EAM (force field) gives AgCu2Pt (P2/m, no. 10) a bulk modulus of 127 GPa.
r2SCAN meta-GGA predicts that Cd3TeO6 (R-3) has a principal component of the electric field gradient at the cadmium site of -4.38 ×10²¹ V/m² and an EFG asymmetry (Cd) of 0.84.
r2SCAN meta-GGA predicts that GeN2Zr4 (Cmcm, no. 63) has a bulk modulus of 182 GPa.
r2SCAN meta-GGA gives K2PdS8O26 (P-1) an O 2p electron count per atom (filled states) of 4.7 and a DOS-weighted average of E − E_VBM over occupied O 2p states of -4.01 eV.
linear response in r²SCAN predicts that CN2OSc4 (R-3m, no. 166) (spin-orbit: if heavy) has a total EPC strength of 0.31.
r²SCAN+rVV10 gives the Ba3Bi4Li4(121) surface (Immm, no. 71) an E_vac − EF of 3.57 eV.
r²SCAN+rVV10 with HSE06 band edges gives interstitial bromine (Br_{i}) in BrGaPo (P2_1/c, no. 14) a zero-phonon transition energy for electron capture by the q = 0 defect of 1.21 eV, an E_rel (e⁻ capture at q = 0) of 0.50 eV, a mean phonon energy ħω for electron capture at q = 0 of 14 meV, a classical electron capture barrier for charge state 0 of 0.25 eV, an Eem (radiative e⁻ capture, initial charge 0) of 0.71 eV and a PL FWHM (300 K, electron capture, initial charge 0) of 0.38 eV.
r2SCAN meta-GGA gives the 121Sb Mössbauer spectrum of Rb2FeSbF6 (I4/mmm) a Sb isomer shift relative to InSb of -8.47 mm/s, a quadrupole coupling eQV_zz at the Sb site of 32.13 mm/s, a principal component of the electric field gradient at the antimony site of -73.3 ×10²¹ V/m² and an EFG asymmetry (Sb) of 0.01.
r2SCAN meta-GGA gives Ca3In2Ni2 (Pbcm, no. 57) a DOS at EF of 0.58 per eV per atom.
r2SCAN meta-GGA gives NbTaW14 (Cmmm, no. 65) an imaginary part of the dielectric constant due to interband transitions at 3 eV of 20 and an imaginary part of the dielectric constant due to interband transitions at 5 eV of 21.
r2SCAN meta-GGA gives CaZnOSe (P63mc) a Fröhlich coupling constant α for electrons of 1.02, an electron polaron binding energy Ep of 43 meV, a polaron effective mass m*p (electron) of 0.28 m_0, a Fröhlich coupling constant α for holes of 1.87, a binding energy of the hole polaron of 81 meV and a polaronic hole mass of 1.3 m_0.
HSE06 hybrid DFT predicts that the AsDyTe(001) surface (Pnma, no. 62) (Dy-terminated, with Te beneath, from the bulk band edges) (remark: 4f levels left out) has a conduction band minimum below the vacuum level of 4.00 eV.
r²SCAN+rVV10 gives LaSe4Y3 (Pm-3m, no. 221) a La 5d electron count per atom (filled states) of 2.3, a La 4f electron count per atom (filled states) of 0.2, a normalized first moment of the occupied La 4f projected density of states about EF of -2.46 eV, an Y 4d electron count per atom (filled states) of 2.1, a Se 4p electron count per atom (filled states) of 4.5 and a normalized first moment of the occupied Se 4p projected density of states about EF of -5.07 eV.
r2SCAN meta-GGA gives Co5Ir (C2/m, no. 12) a stiffness coefficient c11 of 323 GPa, a stiffness coefficient c12 of 172 GPa, a stiffness coefficient c13 of 160 GPa, a stiffness coefficient c22 of 292 GPa, a stiffness coefficient c23 of 185 GPa and a stiffness coefficient c33 of 317 GPa.
r2SCAN meta-GGA gives Co2Ge4La3 (C2/m, no. 12) a DOS at EF of 0.56 per eV per atom.
r²SCAN with HSE06 band edges predicts that fluorine at the oxygen position (F_{O}) in calcium scandate (CaSc2O4) (Cmcm, no. 63) (site 4c at 0 0.45 0.25, in the growth that favours it most) (remark: further charges may be stable) has a formation energy in the +1 charge state with the Fermi level at the valence band maximum of -4.08 eV.
r2SCAN meta-GGA gives BaGeZn (P6_3/mmc, no. 194) a mean Bader effective charge QB of Ba of 1.27 e, a mean Bader effective charge QB of Zn of -0.10 e and a mean Bader effective charge QB of Ge of -1.17 e.
r²SCAN+rVV10 predicts that tetragonal TiAl3(001) on a tetragonal CuGaS2(110) substrate has a d_min (film–substrate) of 2.34 angstrom and an interface dipole barrier of -0.395 eV.
r2SCAN meta-GGA gives H6Li4Os (R-3c, no. 167) (at 300 K) a frequency at 50% cumulative lattice thermal conductivity of 61 cm-1 and a frequency at 90% cumulative lattice thermal conductivity of 169 cm-1.
r²SCAN + spin-orbit coupling predicts that AsCuO3 (R-3, no. 148) (remark: The undoped crystal's own electrons and holes change the coefficient by 10 μV/K or more up to 10²¹ per cm³ at 300 K, up to 10²¹ at 600 K and up to 10²¹ at 900 K, and the second set's often at heavier doping and lower temperature too. Those values, of which some even have their sign reversed, hang on the overlap, and on giving electrons and holes the same relaxation time. r2SCAN can close a real gap. HSE06 gives these bands a gap of 0.80 eV; The holes are so heavy that they may hop rather than move in bands, which the calculation assumes) has a σa/τ (undoped, 300 K) of 9.9 ×10¹⁸ per Ω m s, a σa/τ (undoped, 600 K) of 19 ×10¹⁸ per Ω m s, a σa/τ (undoped, 900 K) of 27 ×10¹⁸ per Ω m s, an undoped electrical conductivity over relaxation time along the c axis at 300 K of 7.0 ×10¹⁸ per Ω m s, an undoped electrical conductivity over relaxation time along the c axis at 600 K of 14 ×10¹⁸ per Ω m s and an undoped electrical conductivity over relaxation time along the c axis at 900 K of 20 ×10¹⁸ per Ω m s.
r²SCAN shifted to the HSE06 gap gives I2O6Ra (C2/c, no. 15) a n∞ of 1.85, a high-frequency relative permittivity of 3.42, a RI at 589 nm of 1.89, a double refraction at long wavelengths of 0.121, a refractive-index anisotropy at 589 nm of 0.133 and an Abbe's number of 31.
r²SCAN+rVV10 predicts that BaPRbS4 (Pnma, no. 62) has a magnetic moment per atom of 0.00 μ_B/atom.
r2SCAN meta-GGA gives Hf7Ni3 (P6_3mc, no. 186) a plasma frequency ωp of 1.66 eV, a root mean square (RMS) electron velocity on the Fermi surface of 1.41 ×10⁵ m/s, a product of electrical resistivity ρ and carrier mean free path λ of 27.0 ×10⁻¹⁶ Ω m², a smallest intraband plasma frequency of 1.56 eV, a largest intraband plasma frequency of 1.71 eV and a ρ0λ along the best axis of 26.6 ×10⁻¹⁶ Ω m².
r²SCAN with HSE06 band edges predicts that GaN(10-10) covered by Pt3Si (remark: this method failed its lab check) has an electron Schottky barrier of 0.93 eV and a hole Schottky barrier of 2.22 eV.